Within PBEsol+DMFT, PdPt6Au2In3 (P3m1) is found to have an electronic specific-heat coefficient γ of 10.91 mJ/(mol K²).